Computed values

With r²SCAN+rVV10, we obtain for GdNbO4(010) covered by GeSe(001) a work per unit area to separate the interface into two free surfaces of 0.37 J/m², a d_min (film–substrate) of 2.68 Å and an interface dipole barrier of -0.12 eV.

Calculations on P63/mcm Y5Si3(0001) on P63/mmc Mg(0001) with r²SCAN+rVV10 yield a work per unit area to separate the interface into two free surfaces of 1.52 J/m², a d_min (film–substrate) of 2.97 Å and a contact potential difference of -1.40 eV.

With r²SCAN+rVV10, we obtain for Sb(0001) on ZrSiO4(101) (zircon structure) (remark: this method failed a lab check: a work of adhesion's change between two substrates) a reversible work per unit area to separate the interface into two free surfaces of 0.43 J/m², an effective work of adhesion min(W_sep, 2γ_metal) of 0.43 J/m² and an equilibrium contact angle of 64 deg.

With r²SCAN+rVV10, we obtain for Rh(111)/IrO2(110) a reversible work per unit area to separate the interface into two free surfaces of 2.59 J/m², an effective work of adhesion min(W_sep, 2γ_metal) of 2.59 J/m², an equilibrium contact angle of 92 deg and an equilibrium interfacial distance d0 of 1.63 Å.

Calculations on ZnGeP2(101) covered by CuAlSe2(101), lattice match 2 with r²SCAN+rVV10 yield a reversible work per unit area to separate the interface into two free surfaces of 1.18 J/m² and a closest approach of atoms across the junction of 2.17 Å.

With r²SCAN+rVV10, we obtain for tetragonal BaTiO3(100) covered by PbBrF(001) a work per unit area to separate the interface into two free surfaces of 0.499 J/m², a d_min (film–substrate) of 2.87 Å and an interface dipole barrier of -0.874 eV.

Calculations on tetragonal MoO2(101) covered by TaO2(100) with r²SCAN+rVV10 yield a work per unit area to separate the interface into two free surfaces of 3.44 J/m² and a d_min (film–substrate) of 1.97 Å.

With r²SCAN+rVV10, we obtain for Y3TaO7(110) covered by hexagonal MoTe2(0001) a work per unit area to separate the interface into two free surfaces of 0.518 J/m², a d_min (film–substrate) of 3.24 Å and an interface dipole barrier of -0.0920 eV.

Calculations on SrCaSi(001) covered by Al(111) with r²SCAN+rVV10 (remark: this method failed a lab check: work of separation) yield a work per unit area to separate the interface into two free surfaces of 1.25 J/m².

With r²SCAN+rVV10, we obtain for AgLaOS(001) covered by CdAs2(100) a work per unit area to separate the interface into two free surfaces of 0.964 J/m², a d_min (film–substrate) of 2.45 Å and an interface dipole barrier of -0.966 eV.

With r²SCAN+rVV10, we obtain for Pt(111)/ThO2(111) (remark: this method failed a lab check: a work of adhesion's change between two substrates) a reversible work per unit area to separate the interface into two free surfaces of 1.35 J/m², an effective work of adhesion min(W_sep, 2γ_metal) of 1.35 J/m² and an equilibrium contact angle of 111 deg.

Calculations on SrCN2(11-20) covered by Li2O(111) with r²SCAN+rVV10 yield a work per unit area to separate the interface into two free surfaces of 0.577 J/m², a d_min (film–substrate) of 2.11 Å and an interface dipole barrier of -0.225 eV.

Calculations on Sn(100)/Ta-ended Ta2B(001) with r²SCAN+rVV10 yield a reversible work per unit area to separate the interface into two free surfaces of 2.91 J/m², an effective work of adhesion min(W_sep, 2γ_metal) of 1.19 J/m², an equilibrium contact angle of 0 deg and an equilibrium interfacial distance d0 of 2.29 Å.

With r²SCAN+rVV10, we obtain for In(101)/BeO(10−10) (remark: this method failed a lab check: a work of adhesion's change between two substrates) a reversible work per unit area to separate the interface into two free surfaces of 0.38 J/m² and an effective work of adhesion min(W_sep, 2γ_metal) of 0.38 J/m².

Calculations on Pm-3m BaSnO3(110) on F-43m CuI(110) with r²SCAN+rVV10 yield a work per unit area to separate the interface into two free surfaces of 0.934 J/m², a d_min (film–substrate) of 1.93 Å and an interface dipole barrier of -0.167 eV.

Calculations on SrCaGe(001) covered by Al(111) with r²SCAN+rVV10 (remark: this method failed a lab check: work of separation) yield a work per unit area to separate the interface into two free surfaces of 1.22 J/m².

With r²SCAN+rVV10, we obtain for Y2BiO2(001) covered by Cu6Sn5(001) a work per unit area to separate the interface into two free surfaces of 2.18 J/m², a d_min (film–substrate) of 2.81 Å and a contact potential difference of 0.43 eV.

With r²SCAN+rVV10, we obtain for BaS(100) covered by HfO2(001) [Pbca] a work per unit area to separate the interface into two free surfaces of 0.965 J/m², a d_min (film–substrate) of 2.53 Å and an interface dipole barrier of 2.50 eV.

Calculations on SrNbO3(010) covered by PtSn(10-10), lattice match 2 with r²SCAN+rVV10 yield a work per unit area to separate the interface into two free surfaces of 1.36 J/m², a d_min (film–substrate) of 3.10 Å and a contact potential difference of 2.18 eV.

Calculations on MoO3(100) covered by CdTe(110) with r²SCAN+rVV10 yield a work per unit area to separate the interface into two free surfaces of 0.179 J/m², a d_min (film–substrate) of 3.17 Å and an interface dipole barrier of -1.13 eV.

Calculations on orthorhombic perovskite BaTiO3(010) covered by BP(110) with r²SCAN+rVV10 yield a work per unit area to separate the interface into two free surfaces of 1.53 J/m², a d_min (film–substrate) of 1.44 Å and an interface dipole barrier of 1.98 eV.

With r²SCAN+rVV10, we obtain for Rb3AuO(110) covered by ZrS2(0001) a work per unit area to separate the interface into two free surfaces of 0.568 J/m² and a d_min (film–substrate) of 3.14 Å.

Calculations on TiN(100) covered by MgPd(110) with r²SCAN+rVV10 yield a work per unit area to separate the interface into two free surfaces of 1.54 J/m², a d_min (film–substrate) of 2.37 Å and a contact potential difference of 1.40 eV.

Calculations on Gd3GaO6(110) covered by Rh2O3(010) with r²SCAN+rVV10 yield a work per unit area to separate the interface into two free surfaces of 2.24 J/m², a d_min (film–substrate) of 2.04 Å and an interface dipole barrier of 1.24 eV.

Calculations on Re(0001) on TaN-ended Ta2N(11−21) (ε-Fe2N structure) with r²SCAN+rVV10 yield a reversible work per unit area to separate the interface into two free surfaces of 4.71 J/m², an effective work of adhesion min(W_sep, 2γ_metal) of 4.71 J/m², an equilibrium contact angle of 62 deg and an equilibrium interfacial distance d0 of 2.22 Å.

Calculations on MgO(100) covered by PbSe(100) with r²SCAN+rVV10 yield a work per unit area to separate the interface into two free surfaces of 0.48 J/m², a d_min (film–substrate) of 3.12 Å and an interface dipole barrier of -0.12 eV.

With r²SCAN+rVV10, we obtain for CaPtF6(01-12) covered by SnSb2Te4(0001) a work per unit area to separate the interface into two free surfaces of 0.160 J/m², a d_min (film–substrate) of 2.98 Å and an interface dipole barrier of 0.119 eV.

With r²SCAN+rVV10, we obtain for FeGa3(001) covered by CoSi(100) (remark: this method failed a lab check: work of separation) a work per unit area to separate the interface into two free surfaces of 2.73 J/m².

With r²SCAN+rVV10, we obtain for Fm-3m HoS(100) on P6/mmm NbAu2(11-20) a work per unit area to separate the interface into two free surfaces of 2.39 J/m², a d_min (film–substrate) of 2.96 Å and a contact potential difference of -2.68 eV.

With r²SCAN+rVV10, we obtain for tetragonal BaTiO3(110) covered by KDyS2(10-14), lattice match 2 a work per unit area to separate the interface into two free surfaces of 1.03 J/m², a d_min (film–substrate) of 2.20 Å and an interface dipole barrier of 0.657 eV.

With r²SCAN+rVV10, we obtain for MgF2(100) covered by tetragonal YSi2(103) (remark: this method failed a lab check: work of separation) a work per unit area to separate the interface into two free surfaces of 0.60 J/m².

Calculations on WSi2(101) covered by TiN(100), lattice match 4 with r²SCAN+rVV10 yield a work per unit area to separate the interface into two free surfaces of 1.72 J/m², a d_min (film–substrate) of 1.93 Å and a contact potential difference of -2.35 eV.